Computed values

Sr<sub>2</sub>AuHg<sub>3</sub> intermetallic (Imm2) by r²SCAN → unit cell volume (12 atoms) 335.5 Å³, volume per atom 27.96 Å³
Sn<sub>2</sub>Hg<sub>3</sub>Se<sub>2</sub>Te<sub>3</sub> (R3m) by GGA-PBEsol → cell volume V (hexagonal axes, 30 atoms) 801.3 Å³
Tl<sub>3</sub>NbSe<sub>4</sub> (thallium niobium selenide) (I-43m) by MACE-MPA-0 (machine-learned potential) → conventional cell volume 495.5 Å³, number of formula units Z 2, volume per atom 30.97 Å³
BaMgAl intermetallic (I4/mmm) by HSE → volume of the conventional unit cell (Z = 4) 385.4 Å³, volume per atom 32.12 Å³
Pb<sub>7</sub>Hg<sub>3</sub>S<sub>10</sub> (lead mercury sulfide) (C2/m) by r2SCAN+rVV10 → unit cell volume 1045 Å³, number of atoms in the cell 40
LaGe (lanthanum germanide) (Cmcm) by GGA-PBEsol → unit cell volume (Z = 8) 412.5 Å³
hexagonal Tb<sub>2</sub>O<sub>3</sub> by SevenNet-0 (machine-learned potential) → unit cell volume (Z = 1) 70.09 Å³
MgLaNO (Pmc21) by r2SCAN+D3(BJ)-ATM → cell volume V 129.7 Å³, number of atoms in the cell 8
KAgO<sub>2</sub> (potassium silver oxide) (C2/c) by r²SCAN → volume of the conventional unit cell (16 atoms) 314.5 Å³
GeO<sub>2</sub> (I4<sub>1</sub>/amd) by GGA-PBE → conventional cell volume 130.1 Å³, number of atoms in the cell 12
TmAuTe<sub>2</sub> (thulium gold telluride) (P-3m1) by r2SCAN+rVV10 → volume of the conventional unit cell (Z = 1) 108.3 Å³, volume per atom 27.07 Å³
ferroelectric LiNbO<sub>3</sub> by GGA-PBEsol → unit cell volume (hexagonal axes) 315.6 Å³, number of formula units Z 6, volume per atom 10.52 Å³